Computed values

At the PET-OMat-S (machine-learned potential) level, hexagonal CuFeP (P-62m) shows a volume of the unit cell of 107.2 Å³ and a number of atoms in the cell of 9. According to PBEsol+D3(BJ), tetragonal NaLiIn2Te4 (I-4) has a volume of the unit cell of 544.8 Å³ and a number of atoms in the cell of 16. At the PBE+D3(BJ) level, VNbS4 (P-6m2) shows a volume of the unit cell of 105.7 Å³ and a number of atoms in the cell of 6. According to r2SCANh, orthorhombic K3Cu3Th2S7 (Cmcm) has a volume of the unit cell of 1421 Å³ and a number of atoms in the cell of 60. According to DFT (PBEsol), Mg2TiGeO6 (R3) has a volume of the unit cell (hexagonal axes) of 300.0 Å³ and a number of formula units Z of 3. According to DFT (PBEsol), tetragonal BaTiN2 (P4/nmm) has a volume of the unit cell of 124.3 Å³ and a number of atoms in the cell of 8. At the r2SCAN meta-GGA level, Zr2Co4SnGe (R-3m) shows a volume of the unit cell (hexagonal axes, 24 atoms) of 349.4 Å³. According to MACE-MPA-0 (machine-learned potential), monoclinic MgSiTa2O8 (P2) has a volume of the unit cell (Z = 1) of 125.2 Å³. According to r2SCAN meta-GGA, orthorhombic MoNiB (Pnma) has a volume of the unit cell (12 atoms) of 122.4 Å³. At the HSE06 hybrid DFT level, Zn6S5Se (C2) shows a volume of the unit cell (Z = 2) of 491.1 Å³. According to optB88-vdW, L12 Cu3Au (Pm-3m) has a volume of the unit cell of 54.12 Å³ and a number of formula units Z of 1. At the DFT (PBEsol) level, tetragonal BaPdSiGe2 (I4mm) shows a volume of the unit cell (10 atoms) of 204.3 Å³ and a volume per atom of 20.43 Å³. According to BLYP, MgLaCu2Ge2 (P-3m1) has a volume of the unit cell of 119.6 Å³ and a number of atoms in the cell of 6. According to LAK, MoSi2-type Hf2Cu has a volume of the unit cell of 116.2 Å³ and a number of formula units Z of 2. At the HSE06 hybrid DFT level, tetragonal Tl2TeBr6 (P4/mnc) shows a volume of the unit cell of 641.7 Å³, a number of formula units Z of 2 and a volume per atom of 35.65 Å³. At the r2SCAN meta-GGA level, IrRh4 (I4/m) shows a volume of the unit cell of 138.0 Å³ and a number of atoms in the cell of 10. According to DFT-LDA, Li2SrGeS4 (I-42m) has a volume of the unit cell (Z = 2) of 315.2 Å³ and a volume per atom of 19.70 Å³. According to HISS, orthorhombic Al3GaPAsSb2 (Amm2) has a volume of the unit cell of 398.9 Å³ and a number of formula units Z of 2. At the B3LYP level, beta-lead(IV) oxide (P42/mnm) shows a volume of the unit cell of 86.46 Å³ and a number of formula units Z of 2. At the r2SCAN+D3(BJ) level, tetragonal SbGaO3 (P4mm) shows a volume of the unit cell of 60.91 Å³ and a number of formula units Z of 1. At the EAM (force field) level, orthorhombic MgAg2 (Immm) (remark: doubtful: it relaxed to a cell whose proportions differ from the given one's by over 8%) shows a volume of the unit cell (Z = 2) of 111.7 Å³. According to rev-vdW-DF2, AlB2-type CrB2 (P6/mmm) has a volume of the unit cell (Z = 1) of 22.89 Å³. At the DFT (PBEsol) level, cubic Sr4TeSe3 (Pm-3m) shows a volume of the unit cell of 252.4 Å³ and a number of formula units Z of 1. At the r2SCAN meta-GGA level, hexagonal SnSi3 (P-6m2) shows a volume of the unit cell of 187.5 Å³, a number of formula units Z of 2 and a volume per atom of 23.44 Å³. According to r2SCAN+U, triclinic KMnFeO4 (P1) has a volume of the unit cell (14 atoms) of 188.7 Å³. At the r2SCAN meta-GGA level, PuPd2Si2 (I4/mmm) shows a volume of the unit cell of 172.6 Å³ and a number of atoms in the cell of 10. According to r2SCAN+rVV10, InSbS3 (C2/m) has a volume of the unit cell (20 atoms) of 487.4 Å³. According to r2SCAN meta-GGA, orthorhombic Tm2TiO5 (Cmcm) has a volume of the unit cell (Z = 4) of 446.1 Å³ and a volume per atom of 13.94 Å³. At the r2SCAN meta-GGA level, cubic Co3Ni (Pm-3m) shows a volume of the unit cell of 42.76 Å³ and a number of formula units Z of 1. At the r2SCAN+rVV10 level, tetragonal NaMgSb (P4/nmm) shows a volume of the unit cell of 162.4 Å³ and a number of formula units Z of 2. According to PBE+D3, monoclinic arsenic (As) (C2/m) has a volume of the unit cell of 40.24 Å³ and a number of atoms in the cell of 2. According to HISS, W3Rh (Fm-3m) has a volume of the unit cell (16 atoms) of 244.4 Å³ and a volume per atom of 15.27 Å³.